According to GGA-PBEsol, a neutral vacant As site in CaAlAs (space group No. 156) (periodic cell with 27 atoms) has a mean outward displacement of first-shell atoms from the defect site of -0.522 Å and a largest displacement of a host atom of 1.357 Å.

According to GGA-PBE, a neutral vacant Rh site in RuRhAl (space group No. 107) (periodic cell with 27 atoms) has a mean outward displacement of first-shell atoms from the defect site of -0.013 Å and a largest displacement of a host atom of 0.117 Å.

According to GGA-PBE, neutral antisite Os on the Al sublattice (site 5 of 7) in Al₁₃Os₄ (space group No. 2) (periodic cell with 34 atoms) has a mean outward displacement of first-shell atoms from the defect site of -0.042 Å and a largest displacement of a host atom of 0.152 Å.

At the GGA-PBE level, a neutral Te vacancy (site 5 of 6) in BiInSb2Te6 (space group Imm2) (30-atom cell) shows a mean outward displacement of first-shell atoms from the defect site of -0.222 Å and a largest displacement of a host atom of 0.683 Å.

According to GGA-PBE, a neutral Sc-on-Ta antisite in ScTaB4 (space group Pmmm) (under -1.5% of biaxial strain in the (001) plane ({10-10} on the underlying hexagonal axes), 24-atom cell) has a mean outward displacement of first-shell atoms from the defect site of 0.002 Å and a largest displacement of a host atom of 0.006 Å.

According to GGA-PBEsol, a neutral vacant Au site in PdAu (space group No. 166) (+0.8% biaxial strain in the (0001) plane (cubic {111}), 32-atom supercell) has a mean outward displacement of first-shell atoms from the defect site of -0.050 Å and a largest displacement of a host atom of 0.069 Å.

At the GGA-PBEsol level, a neutral vacant O site (next to 2 Ge and 2 Mg) in MgGeO₃ (space group No. 155) (periodic cell with 40 atoms) shows a mean outward displacement of first-shell atoms from the defect site of -0.004 Å and a largest displacement of a host atom of 0.190 Å.

According to GGA-PBEsol, a neutral Ag vacancy in AgFeO2 (space group R-3m) (28-atom cell) has a mean outward displacement of first-shell atoms from the defect site of 0.011 Å and a largest displacement of a host atom of 0.030 Å.

At the r²SCAN level, neutral antisite As on the P sublattice in Al₄PAs₃ (space group No. 25) (periodic cell with 32 atoms) shows a mean outward displacement of first-shell atoms from the defect site of 0.061 Å and a largest displacement of a host atom of 0.061 Å.

According to GGA-PBEsol, a neutral Cu vacancy in HgBa2CuO4 (space group P4/mmm) (32-atom cell) has a mean outward displacement of first-shell atoms from the defect site of 0.135 Å and a largest displacement of a host atom of 0.135 Å.